Computed values

1. Pt2HfO6 (space group P-31m): r2SCAN meta-GGA electron density of states mass 2.6 m_e, effective density of conduction states at 300 K 1e+20 per cm³, distance to the next conduction band 0.00 eV, hole mass 3.5 m_e, hole density of states mass 12 m_e, effective density of valence states at 300 K 1e+21 per cm³
2. Ti3RuRh2 (space group P4/mmm): r2SCAN meta-GGA states at the Fermi level 0.92 per eV per atom
3. Mo3Te2Se2S2 (space group P3m1): HSE06 hybrid DFT calculated band gap with spin-orbit coupling 0.00 eV
4. CdHgZn5S7 (space group R3m): optB88-vdW (remark: doubtful: it includes the strain energy of another functional's geometry) formation energy -0.81 eV/atom
5. Pt2IrS6 (space group C2/m): r2SCAN+rVV10 reflectance (450 nm) 39 %, reflectance (550 nm) 36 %, reflectance (633 nm) 36 %, reflectance (650 nm) 36 %
6. ScGa2AlO6 (space group C2/c): r2SCAN meta-GGA electronic permittivity 3.65, ionic permittivity 7.90, refractive index 1.91, birefringence 0.050, reflectance below the gap 0.098, electronic polarisability 12.0 Å³ per formula unit
7. Fr2NaVCl6 (space group Fm-3m): r2SCAN+U+rVV10 volume 27.7 Å³/atom
8. BaSe3(100)/InAs(111)A stack: r2SCAN+rVV10 with HSE06 band edges valence offset (film less substrate) -0.291 eV, conduction offset (film less substrate) 1.28 eV
9. CoPd3 (space group Pm-3m): r2SCAN+rVV10 magnetic moment 0.83 μB/atom [measured: CoPd3 (phase not stated): saturation moment per atom 0.85 μB (extrapolated to 0 K and infinite field, magnetic induction)]
10. Zn6Ga2Al (space group P-1): r2SCAN meta-GGA resistivity times mean free path along worst axis 9.66 ×10⁻¹⁶ Ω m²
11. InP/In0.6875Al0.3125P on InP(110): HSE06+SOC electron barrier from the first layer into the second 0.275 eV, hole barrier from the first layer into the second 0.052 eV, calculated first layer's gap 1.384 eV, calculated second layer's gap 1.712 eV
12. Y2Ag3BiS6 (space group C2/m): r2SCAN meta-GGA calculated least direct gap 1.85 eV, calculated band gap with spin-orbit coupling 1.18 eV